Simulation summary

CaPb2WO6 in C2/m, #12 | PBEsol | volume of the unit cell (20 atoms): 280.0 Å³
CsCuTeS3 in P213, #198 | r2SCAN+rVV10 | unit cell volume (24 atoms): 732.7 Å³
VPt in Cmmm, #65 | SevenNet-l3i5 (machine-learned potential) | unit cell volume (Z = 4): 115.1 Å³ | volume per atom: 14.38 Å³
Ta3Co3C in Fd-3m, #227 | r2SCAN | conventional cell volume: 1449 Å³ | number of formula units Z: 16
fluorite-type IrO2 | LDA | unit cell volume: 113.8 Å³ | number of atoms in the cell: 12
Na2H2Cl3F in Pm, #6 | PBEsol | volume of the conventional unit cell: 151.7 Å³ | number of formula units Z: 1
Hf2TaNbC4 in C2/m, #12 | PBE | volume of the conventional unit cell: 189.7 Å³ | number of atoms in the cell: 16
Co2Ga2Ge in P-3m1 | r2SCAN | unit cell volume (Z = 1): 66.40 Å³
In2Ga3AlSb6 in Cm, #8 | PET-OMat-S (machine-learned potential) | unit-cell volume (Z = 2): 773.0 Å³ | volume per atom: 32.21 Å³
SrCd2Sb2 in P-3m1 | SCAN | unit cell volume (5 atoms): 150.3 Å³
NiBO3 in R-3c, #167 | r2SCAN+rVV10 | conventional cell volume (hexagonal axes): 243.6 Å³ | number of formula units Z: 6 | volume per atom: 8.120 Å³
GeO2 in C2/m, #12 | r2SCAN+rVV10 | unit cell volume (18 atoms): 174.3 Å³
In2C3N6 in R32, #155 | r2SCAN+SOC | unit-cell volume (hexagonal axes): 474.7 Å³ | number of formula units Z: 3
MnAu3Ga in P21/m | r2SCAN | unit-cell volume: 166.6 Å³ | number of atoms in the cell: 10 | volume per atom: 16.66 Å³
MgY3Ir2RhZn2 in Amm2, #38 | r2SCAN | unit cell volume: 347.9 Å³ | number of atoms in the cell: 18 | volume per atom: 19.33 Å³
zinc-blende AlP in F-43m | r2SCAN | volume of the unit cell (Z = 4): 164.5 Å³